DFT results

## pyrophanite (MnTiO₃) (R-3), native O interstitial
r2SCAN meta-GGA results
interstitial oxygen binding energy: -1.16 eV
excess volume of the cell with one added O atom over the pristine cell: 0.6 Å^3
change in total magnetic moment of the cell on adding one O atom: 0.00 μB
magnitude of the volume change on inserting one O atom: 0.62 Å^3